DFT results

rhombohedral Sc₂ZrC (#166) / DFT-r2SCAN / total moment μ_tot 0.00 μB per formula unit
tetragonal Ti₂CoAl (#123) / MS2 (remark: another spin order may be lower) / total moment μ_tot 0.94 μB per formula unit
monoclinic BiP₅ (#11) / DFT-r2SCAN / total moment μ_tot 0.00 μB per formula unit
tetragonal Fe₆PdPt (#123) / DFT-r2SCAN (remark: doubtful: this method may have relaxed the cell to another structure than the given one; another spin order may be lower) / total moment μ_tot 18.61 μB per formula unit
orthorhombic CoPtFe (#44) / DFT-PBEsol / total moment μ_tot 4.74 μB per formula unit
MnCoNi3 (Cm) / DFT-r2SCAN (remark: another spin order may be lower) / total moment μ_tot 7.65 μB per formula unit
orthorhombic Ti₃CoIr₂Ga₂Al (#38) / DFT-r2SCAN / total moment μ_tot 0.00 μB per formula unit
tetragonal Nb₄Co₅Ni₂Ga₄ (#121) / DFT-r2SCAN / total moment μ_tot 6.6 μB per formula unit
orthorhombic Fe₂Tl (#65) / BLYP (remark: not the ground state) / total moment μ_tot 0.00 μB per formula unit
CrV3AsSe3 (Pm) / DFT-r2SCAN / total moment μ_tot 0.00 μB per formula unit
AlB2-type TiB₂ / DFT-r2SCAN / total moment μ_tot 0.00 μB per formula unit
trigonal CaTiTeO₆ (#149) / DFT-HSE06 / total moment μ_tot 0.00 μB per formula unit
Y6Sb5Se (C2/m) / DFT-r2SCAN / total moment μ_tot 0.00 μB per formula unit
CsCl-type ScAg / DFT-r2SCAN / total moment μ_tot 0.00 μB per formula unit
hexagonal ZrVSi (#189) / optB86b-vdW+SOC (remark: another spin order may be lower) / total moment μ_tot 0.62 μB per formula unit
trigonal Ba₃CoTa₂O₉ (#164) / r2SCAN+U / total moment μ_tot 0.00 μB per formula unit
tetragonal BaYCuFeO₅ (#99) / DFT-r2SCAN / total moment μ_tot 0.00 μB per formula unit
orthorhombic Cs₃RbPb₄ (#63) / DFT-r2SCAN / total moment μ_tot 0.00 μB per formula unit
rhombohedral Rb₃K₃MnBr₈ (#166) / r2SCAN+U+rVV10 / total moment μ_tot 5.00 μB per formula unit
tetragonal MgGa₂S₄ (#82) / r2SCANh / total moment μ_tot 0.00 μB per formula unit
fct CoPt / revPBE / total moment μ_tot 2.23 μB per formula unit
ReO3-type FeF₃ (#221) / r2SCAN+U / total moment μ_tot 0.00 μB per formula unit
monoclinic Sr₂BiRuO₆ (#12) / DFT-r2SCAN / total moment μ_tot 0.00 μB per formula unit
Ni5Pt4 (I4/mmm) / MS-B86bl / total moment μ_tot 5.38 μB per formula unit